| crystal | symmetry | case | theory | result |
|---|---|---|---|---|
| Li2PdGe | F-43m | wavelength: 633, thickness: 10 | r²SCAN | yellowness (b*) 34; CIE 1976 a,b chroma 35; solar-weighted absorptance of a planar surface 19 %; daylight transmittance at a film thickness of 10 nm 70 %; width of the photon-energy interval showing hyperbolic behaviour 0.00 eV; 633 nm reflectivity contrast between light polarizations 0 points |
| Mg6GaGe2 | P-62m, No. 189 | wavelength: 1240, thickness: 10 | r2SCAN+rVV10 | yellowness (b*) -1; CIE 1976 a,b chroma 5; solar-weighted absorptance of a planar surface 40 %; daylight transmittance at a film thickness of 10 nm 10 %; width of the photon-energy interval showing hyperbolic behaviour 0.42 eV; 1240 nm reflectivity contrast between light polarizations 30 points |